1. monoclinic Y6As2P3Te (C2/m, No. 12): DFT-HSE06 unit-cell volume 582.2 Å³, number of atoms in the cell 24
2. triclinic MnAsO4 (manganese(III) arsenate) (P-1, No. 2): r2SCAN+U unit-cell volume 152.0 Å³, number of formula units Z 2
3. Ba2OsH6 (Fm-3m): PET-OMat-S+D3(BJ) (machine-learned potential) unit-cell volume 513.6 Å³, number of formula units Z 4
4. Tl2PbNi2O6 (C2/m): r2SCAN+U unit-cell volume 301.0 Å³, number of atoms in the cell 22